Computed values

We ran DFT-r2SCAN on K3SrCaY3Mn4O16 in P21/m and found that its cell volume V is 694.4 Å³ and its number of formula units Z is 2.

When Mg4SSe2Te in Ama2 is calculated with PET-OMat-S (machine-learned potential), the cell volume V is 885.4 Å³ and the number of formula units Z is 4.

When TiTaAl4 in Amm2 is calculated with PW91, the cell volume V is 197.2 Å³ and the number of formula units Z is 2.

When α-caesium perrhenate is calculated with DFT-PBEsol, the cell volume V is 511.4 Å³ and the number of formula units Z is 4.